First-principles data

Na2ZrTeO6 (P21/c)
functional: r2SCAN+rVV10
shear modulus: 97 GPa
Young's modulus: 233 GPa

Sc6CoCu5 (Immm)
functional: r²SCAN
shear modulus: 45 GPa

SrLa2Pd2 (P4/mbm)
functional: r²SCAN
shear modulus: 7.4 GPa
Young's modulus: 21.1 GPa
Poisson ratio: 0.43
density: 6.77 g/cm³
hydrostatic bulk modulus: 49.6 GPa
universal anisotropy index: 7.2

Al2TeO6 (P321)
functional: r²SCAN
shear modulus: 130 GPa
Young's modulus: 324 GPa
Poisson ratio: 0.25
density: 5.33 g/cm³
hydrostatic bulk modulus: 210 GPa
universal anisotropy index: 0.08

Gd3CoNi (C2/m)
functional: r²SCAN
shear modulus: 21.3 GPa
Young's modulus: 55.9 GPa
Poisson ratio: 0.31
density: 8.41 g/cm³
hydrostatic bulk modulus: 49.1 GPa
universal anisotropy index: 0.53

LuSnO (P4/nmm)
functional: r²SCAN
shear modulus: 37 GPa
Young's modulus: 97 GPa

CoRh2Al4 (P4/mmm)
functional: r²SCAN
shear modulus: 73.9 GPa
Young's modulus: 192 GPa
Poisson ratio: 0.30
density: 6.23 g/cm³
hydrostatic bulk modulus: 159 GPa
universal anisotropy index: 0.28

Al2VO4 (P4122)
functional: r²SCAN
shear modulus: 109 GPa
Young's modulus: 280 GPa